According to hybrid DFT (HSE06), Mn5Si3 (P6_3/mcm) (remark: the magnetic order is undecided) has a magnetic moment of 16.60 μB/formula unit.